DFT results

Formula; Space group; Functional; Remark; Result
Na6HgBr6Cl2; Fm-3m, #225; r2SCAN+rVV10; -; volume of the conventional unit cell (Z = 4) 1552 Å³
GeSc2SeTe3; Imm2, #44; DFT (PBE); -; unit-cell volume (14 atoms) 393.4 Å³
ScPt5Ge; P4/mmm; DFT (r2SCAN); -; "volume of the unit cell 112.8 Å³; number of formula units Z 1; volume per atom 16.12 Å³"
Ge3Si; P-4m2, #115; MS2; -; "unit cell volume 88.30 Å³; number of atoms in the cell 4"
B3Al2As5; C2; DFT (r2SCAN); -; "unit cell volume 341.5 Å³; number of formula units Z 2"
Ga6AsSb5; P3m1, #156; PET-OMAD-S (machine-learned potential); -; "volume of the unit cell 330.3 Å³; number of formula units Z 1"
BP; P63/mmc, #194; GFN1-xTB (tight binding); -; cell volume V (Z = 2) 62.89 Å³
Ti2VSiP5; P4/nmm, #129; r2SCAN+rVV10; -; cell volume V (Z = 2) 235.8 Å³
Ca3Mg2Cu2As4; P-3m1, #164; DFT (r2SCAN); -; volume of the conventional unit cell (Z = 1) 234.1 Å³
rock-salt AlAs; Fm-3m, #225; PBE+D3(BJ); -; "unit-cell volume 143.3 Å³; number of formula units Z 4"
CrB-type YGe; Cmcm; MACE-MPA-0 (machine-learned potential); -; volume of the conventional unit cell (Z = 4) 184.2 Å³
Mg6S3Te2Se; P31m, #157; CHGNet 0.3.0 (machine-learned potential); -; "unit cell volume 324.9 Å³; number of formula units Z 1"
BiGa2AlN4; I-4; DFT (PBEsol); -; "cell volume 208.5 Å³; number of formula units Z 2"
Ta6Al7; R-3m, #166; DFT (PBEsol); -; "cell volume V (hexagonal axes) 619.8 Å³; number of formula units Z 3"
GaAl3P4; P-43m; DFT (LDA); -; cell volume (8 atoms) 160.7 Å³
GaAl3N2As2; P1, #1; DFT (PBEsol); -; "unit cell volume 124.9 Å³; number of formula units Z 1"
Na10Li18Si7O28; P1; DFT (r2SCAN); -; unit-cell volume (Z = 1) 662.1 Å³
AgCd2InS4; I-42m, #121; r2SCAN+rVV10; -; unit cell volume (Z = 2) 394.2 Å³
Nd2MnIr2; C2/m, #12; PET-OMat-S (machine-learned potential); doubtful; "unit-cell volume 431.4 Å³; number of formula units Z 4"
LuNbO4; C2/m, #12; DFT (r2SCAN); -; unit-cell volume (24 atoms) 354.8 Å³
Ge2SiC; P3m1, #156; PET-OMat-S (machine-learned potential); -; unit cell volume (8 atoms) 146.5 Å³
CaRu2BGe2; P4/mmm; DFT (r2SCAN); -; "unit cell volume 94.73 Å³; number of atoms in the cell 6; volume per atom 15.79 Å³"
Sn2TeI2; R-3m; HSE06+D3; -; "unit-cell volume (hexagonal axes, Z = 3) 531.8 Å³; volume per atom 35.45 Å³"
Fe5Ir4; I4/mmm, #139; MACE-MPA-0 (machine-learned potential); -; "unit cell volume 235.2 Å³; number of formula units Z 2"